DFT results

Q: What does r2SCAN give for InSbO4 (indium antimonate) (space group P21/c)?
A: The average self-force constant of In is 274 N/m, the average self-force constant of Sb is 560 N/m and the average self-force constant of O is 238 N/m.

Q: What does r2SCAN give for the (11-20) facet of Bi3 O6 Sc1 (space group R-3) (Bi termination above O, from the bulk band edges)?
A: The surface electron affinity χ is 2.05 eV.

Task: estimate the PBEsol result for Ti2Au2AlGa (space group P-4m2).
Answer: calculated bandgap energy 0.69 eV

Q: What does r2SCAN-L give for Ba1 Rh3 Sn2 (space group P6/mmm)?
A: The average DOS within approximately ±0.2 eV of the Fermi level is 0.364 states/eV per atom.

Task: estimate the r2SCAN result for the (0001) facet of Ca1 La3 Rh8 (space group R3m).
Answer: E_surf 1.54 J/m2

Q: What does r2SCAN+U+rVV10 give for Br8 Fe2 Os1 (space group C2/m)?
A: The magnitude of the spin contribution to the iron magnetic moment in the presence of SOC is 3.48 μ_B, the magnitude of the spin contribution to the osmium magnetic moment in the presence of SOC is 1.11 μ_B and the total ms (with SOC) is 6.13 μB per formula unit.

Task: estimate the r2SCAN result for silicon (110) covered by C49-TiSi2, with Au segregation.
Answer: interfacial energy σ 1.13 J/m2

Q: What does r2SCAN give for Au5 Bi1 Mg1 (space group P4/mmm)?
A: The magnitude of the Bi quadrupole coupling constant is 123 MHz and the highest zero-field quadrupole resonance frequency of the Bi nuclei is 20.6 MHz.

Q: What does r2SCAN shifted to the HSE06 gap give for K2CrWN4 (space group P1)?
A: The calculated onset–gap separation (E_onset − E_gap) is 0.31 eV, the threshold energy for direct absorption of 10 per micrometer is 2.23 eV, the α_dir(589 nm) is 6.1 per μm and the theoretical maximum power conversion efficiency of a 0.5 μm thick solar cell from direct absorption is 20.0 %.

Q: What does r2SCAN+rVV10 give for Ga2 Po1 S4 (space group I4/m) ((001)-plane biaxial strain: +1.2%)?
A: The mean atomic volume is 24.3 A^3/atom.

Task: estimate the r2SCAN result for Sc5Co2Ni (space group I4/mcm).
Answer: smallest cobalt–cobalt separation d_min 2.16 Å, shortest Sc–Co distance 2.64 Å and shortest Sc–Ni distance 2.80 Å

Q: What does r2SCAN give for Y2NiGa3 (space group Pmm2)?
A: The shear modulus μ is 51.0 GPa, the modulus of elasticity is 128 GPa, the Poisson's ratio ν is 0.25, the crystal density is 6.34 g/cm³, the modulus of hydrostatic compression is 82.7 GPa and the universal anisotropy factor AU is 0.54.